{"compound": "Mg2SbO2(AsO4)", "space_group": "#63", "method": "r2SCAN", "remark": "without LO-TO splitting", "ω_max(Γ) [cm-1]": 964}
{"compound": "InCrCl6", "space_group": "#5", "method": "r²SCAN+U+rVV10", "elastic stiffness C11 [GPa]": 55.5, "elastic stiffness C12 [GPa]": 19.7, "elastic stiffness C13 [GPa]": 5.8, "elastic stiffness C22 [GPa]": 56.7, "elastic stiffness C23 [GPa]": 5.2, "elastic stiffness C33 [GPa]": 25.2}
{"compound": "K2GeAs2", "space_group": "#72", "system": "substitutional antimony impurity at the germanium site (Sb_Ge)", "method": "DD-RSH-CAM", "(0/+) thermodynamic transition level above the valence band edge [eV]": 1.23, "(0/+) thermodynamic transition level below the conduction band edge [eV]": 0.73, "(-/0) thermodynamic transition level above the valence band edge [eV]": 1.72, "(-/0) thermodynamic transition level below the conduction band edge [eV]": 0.24}
{"compound": "Sc2ZnIn", "space_group": "#225", "system": "in the Sc2ZnAl lattice", "method": "WC", "density of states within about 0.2 eV of the Fermi energy [states/eV per atom]": 0.787, "mean magnitude of the group velocity on the Fermi surface [10⁵ m/s]": 2.554}
{"compound": "Sr2Au4InSi3", "space_group": "P-4m2", "method": "r2SCAN", "remark": "metallic, and in good metals electrons carry most of the heat", "K/G": 2.67, "longitudinal wave velocity [km/s]": 3.78, "transverse sound velocity [km/s]": 1.89, "average sound velocity [km/s]": 2.12, "Debye temperature (ΘD) [K]": 228, "amorphous limit of the lattice thermal conductivity [W m-1 K-1]": 0.55}
{"compound": "Ir3NiSi2", "space_group": "#115", "method": "PET-OMat-S (machine-learned potential)", "V/N [Å3/atom]": 14.5}
{"compound": "half-Heusler UPtSn", "method": "r2SCAN", "total magnetic moment per atom [Bohr magnetons per atom]": 0.00}
{"compound": "Ta4Al5", "space_group": "#139", "method": "r2SCAN", "average QTAIM atomic volume of Ta [Å³]": 20.1, "average QTAIM atomic volume of Al [Å³]": 13.3}
{"compound": "Ta2RuRh", "space_group": "Fm-3m", "method": "SG4", "remark": "doubtful: the cell is unstable against strain in DFT", "elastic modulus C11 [GPa]": 119.5, "elastic modulus C12 [GPa]": 333.5, "elastic modulus C44 [GPa]": 72.64}
{"compound": "VOCl", "space_group": "Pmmn", "method": "r²SCAN+U+rVV10", "compression modulus [GPa]": 44}
{"compound": "InBr3", "space_group": "#148", "system": "substitutional aluminum impurity at the indium site (Al_In), defect formation energy minimized over growth conditions", "method": "r²SCAN+rVV10 with HSE06 band edges", "remark": "further charges may be stable", "formation energy (EF = Eg/2) [eV]": 0.07}
{"compound": "CaNiZnSi2", "space_group": "I-4m2", "system": "(001) surface, ending in half a plane of Si over Ca and, on the other side, ending in half a plane of Si over NiZn", "method": "r2SCAN", "mean surface excess energy per unit area [J/m2]": 1.46, "half the trace of the mean surface stress tensor (tensile positive) [N/m]": 1.1}
{"compound": "Mg2CdSe3", "space_group": "#36", "method": "r²SCAN+rVV10", "ionisation energy of a hydrogen-like donor [meV]": 53.2, "effective donor Bohr radius aD [angstrom]": 18.1, "total (electronic + ionic) dielectric constant ε0 for screening of a point charge": 7.5}
{"compound": "In6WO12", "space_group": "R-3", "system": "neutral O vacancy, site 18f at 0.02 0.22 0.39, O-rich", "method": "r2SCAN", "formation energy without structural relaxation [eV]": 4.47, "change in total magnetic moment [μB]": 0.0}
{"compound": "Ba3Mg4Au4", "space_group": "#217", "method": "r2SCAN", "size of the Mg NMR quadrupolar coupling CQ [MHz]": 3.40, "position of the highest-frequency peak in the magnesium NQR spectrum [MHz]": 1.02}
{"compound": "junction between GaAs0.0625Sb0.9375 and Al0.125Ga0.875Sb on a (110) GaSb substrate", "method": "HSE06+SOC", "conduction band discontinuity ΔEc (positive if higher in Al0.125Ga0.875Sb) [eV]": 0.196, "valence band discontinuity ΔEv (positive if higher in GaAs0.0625Sb0.9375) [eV]": 0.037, "calculated band gap of GaAs0.0625Sb0.9375 [eV]": 0.481, "calculated band gap of Al0.125Ga0.875Sb [eV]": 0.714}
{"compound": "γ-Y2Si2O7", "space_group": "#14", "system": "substitutional chlorine impurity at the oxygen site (Cl_O), 4e position (0.29, 0.55, 0.14), grown under conditions most conducive to this defect", "method": "r²SCAN with HSE06 band edges", "E_f(q = +1, EF = E_VBM) [eV]": -2.60, "E_f(q = 0, EF = E_VBM) [eV]": 3.14, "E_f(q = -1, EF = E_VBM) [eV]": 7.80}
{"compound": "AcNpO5", "space_group": "#71", "method": "r2SCAN", "r2SCAN Eg w/o SOC [eV]": 1.25}
{"compound": "TbSF", "space_group": "P4/nmm", "system": "interstitial Tb", "method": "r²SCAN with HSE06 band edges", "remark": "further charges may be stable; 4f levels left out", "(2+/3+) thermodynamic transition level above the valence band edge [eV]": 1.96, "(2+/3+) thermodynamic transition level below the conduction band edge [eV]": 0.21, "(+/2+) thermodynamic transition level above the valence band edge [eV]": 2.08, "(+/2+) thermodynamic transition level below the conduction band edge [eV]": 0.09, "(0/+) thermodynamic transition level above the valence band edge [eV]": 2.15, "(0/+) thermodynamic transition level below the conduction band edge [eV]": 0.02}
{"compound": "Li8GeO6", "space_group": "#185", "method": "r2SCAN", "electron effective mass m* [m0]": 0.64}
{"compound": "Ti3RhIr2", "space_group": "#123", "method": "r2SCAN", "density of states at the Fermi energy [per eV per atom]": 0.89}
{"compound": "amorphous As45Se38S17", "method": "r²SCAN+rVV10", "remark": "a learned potential made the glass", "constant-volume specific heat (harmonic approximation, 100 K) [J/g·K]": 0.237, "constant-volume specific heat (harmonic approximation, 150 K) [J/g·K]": 0.288, "constant-volume specific heat (harmonic approximation, 200 K) [J/g·K]": 0.314, "constant-volume specific heat (harmonic approximation, 250 K) [J/g·K]": 0.329, "constant-volume specific heat (harmonic approximation, 300 K) [J/g·K]": 0.338, "constant-volume specific heat (harmonic approximation, 400 K) [J/g·K]": 0.347}
{"compound": "TlGaP2S7", "space_group": "#5", "method": "r2SCAN", "calculated smallest valence-to-conduction band separation at the same k-point [eV]": 2.32, "calculated electronic band gap Eg with SOC included [eV]": 2.17}
{"compound": "La4RuCl5", "space_group": "#12", "method": "r²SCAN+rVV10", "intensity reflection coefficient at 450 nm [%]": 29, "intensity reflection coefficient at 550 nm [%]": 23, "intensity reflection coefficient at 633 nm [%]": 23, "intensity reflection coefficient at 650 nm [%]": 23}